formula	symmetry	method	result
trigonal SrRuTeO₆	P312	DFT-HSE06	unit cell volume (9 atoms) 127.0 Å³
orthorhombic Nb₃V₅	Cmmm	DFT-r2SCAN	volume of the unit cell 242.4 Å³; number of formula units Z 2
tetragonal TiNb	I4/mmm	DFT-r2SCAN	cell volume V (16 atoms) 280.8 Å³; volume per atom 17.55 Å³
Fe3Co3Cu4	P3m1	DFT-PBEsol	unit cell volume 109.3 Å³; number of atoms in the cell 10
tetragonal InNb₂O₆	P4₂/mnm	DFT-r2SCAN	volume of the unit cell (18 atoms) 218.3 Å³
trigonal PbCd₂Se₂Te	P3m1	PET-OMAD-S (machine-learned potential)	unit cell volume 154.3 Å³; number of formula units Z 1
Re5Tc4Ge	Amm2	DFT-r2SCAN	unit cell volume 288.4 Å³; number of atoms in the cell 20; volume per atom 14.42 Å³
rhombohedral SrPbF₆	R3̄	DFT-PBEsol	cell volume (hexagonal axes, 24 atoms) 326.3 Å³
monoclinic PtNi₇Ge₇Si	Cm	DFT-r2SCAN	volume of the unit cell (32 atoms) 433.2 Å³
monoclinic Mg₅ZnO₆	C2/m	DFT-PBEsol	unit cell volume 226.0 Å³; number of formula units Z 2
orthorhombic MgZn₅S₆	C222	DFT-r2SCAN	unit cell volume 480.7 Å³; number of atoms in the cell 24; volume per atom 20.03 Å³
cubic BeCd₃Se₄	P4̄3m	LAK	unit cell volume 213.8 Å³; number of atoms in the cell 8
tetragonal La₂ZrTiSi₂	P4̄m2	SCAN+rVV10	unit cell volume 141.8 Å³; number of formula units Z 1
trigonal ordered CdS₀.₂₅Te₀.₇₅	P3m1	PBEsol+U	unit cell volume (8 atoms) 254.3 Å³
tetragonal Be₃WN₄	I4̄2m	DFT-r2SCAN	conventional cell volume 142.7 Å³; number of atoms in the cell 16
tetragonal Cu₂BeGeS₄	I4̄	DFT-r2SCAN	conventional cell volume (16 atoms) 274.4 Å³